Crystal  Space group  Theory  Result
tetragonal HgSb3  I4/mmm  r²SCAN  cell volume V 214.0 Å³; number of formula units Z 2
monoclinic Na2UPuS4  P2/m  r²SCAN  cell volume V 191.1 Å³; number of atoms in the cell 8; volume per atom 23.89 Å³